DFT results

Crystal  Space group  Functional  Nearest neighbours (Bi–O) [Å]  Nearest neighbours (Eu–O) [Å]  Nearest neighbours (Eu–F) [Å]
BiEuO2F  #11  r²SCAN  2.12  2.39  2.46